Computed values

r2SCAN+rVV10 gives monoclinic Y2SnS4 (yttrium tin sulfide) (C2/m, No. 12) an Y 4d orbital occupancy per atom of 1.7, a Sn 5s orbital occupancy per atom of 1.9, an occupied Sn 5s band center relative to the valence band maximum of -5.42 eV, a Sn 5p orbital occupancy per atom of 1.5, a S 3p orbital occupancy per atom of 4.7 and an occupied S 3p band center relative to the valence band maximum of -2.84 eV. r2SCAN predicts that cubic Pt3In7 intermetallic (Im-3m, No. 229) has a Pt 5d orbital occupancy per atom of 9.0, a mean energy of the filled platinum 5d states measured from the Fermi level of -3.60 eV, an In 5s orbital occupancy per atom of 1.1, a mean energy of the filled indium 5s states measured from the Fermi level of -5.49 eV, an In 5p orbital occupancy per atom of 1.9 and a mean energy of the filled indium 5p states measured from the Fermi level of -3.63 eV. r2SCAN+rVV10 gives triclinic C7H3Cl2NO (P-1, No. 2) a N 2p orbital occupancy per atom of 3.5, an occupied N 2p band center relative to the valence band maximum of -3.56 eV, a Cl 3p orbital occupancy per atom of 5.0 and an occupied Cl 3p band center relative to the valence band maximum of -3.31 eV. r2SCAN+U gives monoclinic TlCoInF6 (thallium cobalt indium fluoride) (C2/m, No. 12) an In 5s orbital occupancy per atom of 0.4, an occupied In 5s band center relative to the valence band maximum of -6.75 eV, an In 5p orbital occupancy per atom of 0.5, an occupied In 5p band center relative to the valence band maximum of -5.06 eV, a F 2p orbital occupancy per atom of 5.6 and an occupied F 2p band center relative to the valence band maximum of -4.05 eV. r2SCAN gives tetragonal Rh2PdSn2 intermetallic (P4/mbm, No. 127) a Rh 4d orbital occupancy per atom of 8.5, a mean energy of the filled rhodium 4d states measured from the Fermi level of -2.53 eV, a Pd 4d orbital occupancy per atom of 9.4, a mean energy of the filled palladium 4d states measured from the Fermi level of -2.28 eV, a Sn 5s orbital occupancy per atom of 1.3 and a mean energy of the filled tin 5s states measured from the Fermi level of -8.46 eV. r2SCAN predicts that orthorhombic LuCm3V4O16 (C222, No. 21) has a Cm 5f orbital occupancy per atom of 7.1, an ε_5f − E_VBM (Cm, occupied states) of -0.49 eV, a V 3d orbital occupancy per atom of 2.9, an occupied V 3d band center relative to the valence band maximum of -3.78 eV, an O 2p orbital occupancy per atom of 4.8 and an occupied O 2p band center relative to the valence band maximum of -2.77 eV. r2SCAN gives Mo2CoB2 (P4/mbm) a Mo 4d orbital occupancy per atom of 5.2, a mean energy of the filled molybdenum 4d states measured from the Fermi level of -3.72 eV, a Co 3d orbital occupancy per atom of 7.7, a mean energy of the filled cobalt 3d states measured from the Fermi level of -2.87 eV, a B 2p orbital occupancy per atom of 2.5 and a mean energy of the filled boron 2p states measured from the Fermi level of -4.88 eV. r2SCAN gives tetragonal Y5Ga2Sn intermetallic (I4/mcm, No. 140) a Sn 5s orbital occupancy per atom of 1.3, a mean energy of the filled tin 5s states measured from the Fermi level of -7.61 eV, a Sn 5p orbital occupancy per atom of 3.3 and a mean energy of the filled tin 5p states measured from the Fermi level of -2.23 eV. r2SCAN predicts that monoclinic La7Y5Nb4O28 (lanthanum yttrium niobium oxide) (Pm, No. 6) has a La 5d orbital occupancy per atom of 1.1, an occupied La 5d band center relative to the valence band maximum of -2.19 eV, a La 4f orbital occupancy per atom of 0.2, an occupied La 4f band center relative to the valence band maximum of -1.11 eV, an Y 4d orbital occupancy per atom of 1.1 and an occupied Y 4d band center relative to the valence band maximum of -2.25 eV. r2SCAN+U predicts that cubic ZnMnIn2F6 (zinc manganese indium fluoride) (Fm-3m, No. 225) has an In 5p orbital occupancy per atom of 0.5, an occupied In 5p band center relative to the valence band maximum of -4.27 eV, a F 2p orbital occupancy per atom of 5.7 and an occupied F 2p band center relative to the valence band maximum of -4.24 eV. r2SCAN predicts that trigonal ZnPtIrO6 (zinc platinum iridium oxide) (P-31c, No. 163) has a Zn 3d orbital occupancy per atom of 9.9, an occupied Zn 3d band center relative to the valence band maximum of -5.14 eV, a Pt 5d orbital occupancy per atom of 7.5, an occupied Pt 5d band center relative to the valence band maximum of -4.09 eV, an Ir 5d orbital occupancy per atom of 6.2 and an occupied Ir 5d band center relative to the valence band maximum of -4.83 eV. r2SCAN+U+rVV10 predicts that monoclinic RbTlFe2Cl8 (rubidium thallium iron chloride) (C2/m, No. 12) has a Rb 4p orbital occupancy per atom of 6.0, an occupied Rb 4p band center relative to the valence band maximum of -8.73 eV, a Tl 6s orbital occupancy per atom of 2.0, an occupied Tl 6s band center relative to the valence band maximum of -2.56 eV, a Tl 6p orbital occupancy per atom of 0.7 and a Fe 3d orbital occupancy per atom of 5.8. r2SCAN+U gives CaTiO(PO4) (C2/c) a Ti 3d orbital occupancy per atom of 2.1, an occupied Ti 3d band center relative to the valence band maximum of -2.89 eV, a P 3p orbital occupancy per atom of 1.0, an occupied P 3p band center relative to the valence band maximum of -7.87 eV, an O 2p orbital occupancy per atom of 5.1 and an occupied O 2p band center relative to the valence band maximum of -5.18 eV. r2SCAN gives Au4SnSb2 (C2/c) a Sb 5s orbital occupancy per atom of 1.8, a mean energy of the filled antimony 5s states measured from the Fermi level of -9.40 eV, a Sb 5p orbital occupancy per atom of 3.3 and a mean energy of the filled antimony 5p states measured from the Fermi level of -3.61 eV. r2SCAN predicts that tetragonal Rh3PtGa4 intermetallic (I4/mmm, No. 139) has a Ga 4p orbital occupancy per atom of 2.1 and a mean energy of the filled gallium 4p states measured from the Fermi level of -5.02 eV. r2SCAN predicts that Ta5Cr4Mn (P4/mmm) has a Ta 5d orbital occupancy per atom of 4.0, a mean energy of the filled tantalum 5d states measured from the Fermi level of -2.28 eV, a Cr 3d orbital occupancy per atom of 5.2, a mean energy of the filled chromium 3d states measured from the Fermi level of -1.57 eV, a Mn 3d orbital occupancy per atom of 6.0 and a mean energy of the filled manganese 3d states measured from the Fermi level of -1.70 eV. r2SCAN predicts that VW2Ir3 (Pmmm) has a V 3d orbital occupancy per atom of 3.8, a mean energy of the filled vanadium 3d states measured from the Fermi level of -1.95 eV, a W 5d orbital occupancy per atom of 4.9, a mean energy of the filled tungsten 5d states measured from the Fermi level of -3.26 eV, an Ir 5d orbital occupancy per atom of 7.9 and a mean energy of the filled iridium 5d states measured from the Fermi level of -3.61 eV. r2SCAN predicts that La2AuZn7 (P-4m2) has a Zn 3d orbital occupancy per atom of 10 and a mean energy of the filled zinc 3d states measured from the Fermi level of -7.32 eV. r2SCAN+U predicts that monoclinic CCoNa3O7P (P2_1, No. 4) has an O 2p orbital occupancy per atom of 5.0 and an occupied O 2p band center relative to the valence band maximum of -3.40 eV. r2SCAN predicts that Mg7Pd2Zn2 (C2/m) has a Pd 4d orbital occupancy per atom of 9.7, a mean energy of the filled palladium 4d states measured from the Fermi level of -3.37 eV, a Zn 3d orbital occupancy per atom of 10 and a mean energy of the filled zinc 3d states measured from the Fermi level of -7.46 eV. r2SCAN predicts that cubic BaLaMgO6Sb (F-43m, No. 216) has a Ba 5p orbital occupancy per atom of 5.9, an occupied Ba 5p band center relative to the valence band maximum of -9.89 eV, a La 5d orbital occupancy per atom of 1.1, an occupied La 5d band center relative to the valence band maximum of -2.25 eV, a La 4f orbital occupancy per atom of 0.2 and an occupied La 4f band center relative to the valence band maximum of -1.41 eV. r2SCAN+rVV10 gives C5H12Br3Cu2N (P-1) a C 2p orbital occupancy per atom of 2.9, an occupied C 2p band center relative to the valence band maximum of -6.06 eV, a Br 4p orbital occupancy per atom of 5.6 and an occupied Br 4p band center relative to the valence band maximum of -3.47 eV. r2SCAN gives orthorhombic LaCuZn intermetallic (Pmma, No. 51) a Zn 3d orbital occupancy per atom of 9.9 and a mean energy of the filled zinc 3d states measured from the Fermi level of -7.35 eV. r2SCAN predicts that kröhnkite-type Na2Cd(SeO4)2·2H2O has a Cd 4d orbital occupancy per atom of 9.9, an occupied Cd 4d band center relative to the valence band maximum of -5.66 eV, a H 1s orbital occupancy per atom of 0.4, an occupied H 1s band center relative to the valence band maximum of -6.68 eV, a Se 4p orbital occupancy per atom of 1.4 and an occupied Se 4p band center relative to the valence band maximum of -5.07 eV.